1. Al₃CrY₃Si₂ [P6̄2m]: DFT (r2SCAN) conventional cell volume (Z = 1) 176.4 Å³, volume per atom 19.60 Å³
2. Fe₂Rb₃Br₂Cl₇ [C2/m]: r2SCAN+U+rVV10 cell volume V 738.4 Å³, number of formula units Z 2, volume per atom 26.37 Å³
3. TlRb₄O₃ [Cc]: r2SCAN+rVV10 unit cell volume (32 atoms) 799.4 Å³
4. VLaNaO₄ [P4/nmm]: DFT (r2SCAN) (remark: not the ground state) volume of the unit cell 179.4 Å³, number of formula units Z 2